Computed values

hybrid DFT (HSE06) run on Ruddlesden-Popper HfSr2O4 finished: unit-cell volume (Z = 2) = 213.2 Å³
BEEF-vdW run on BaCd2Ge2 (I4/mmm) finished: cell volume (Z = 2) = 266.7 Å³
r²SCAN+rVV10 run on CaNiCu4 (P-6m2) finished: unit cell volume = 85.48 Å³, number of formula units Z = 1
DFT (r2SCAN) run on Y2Ni4CuGa3 (P-4m2) finished: volume of the conventional unit cell = 156.4 Å³, number of formula units Z = 1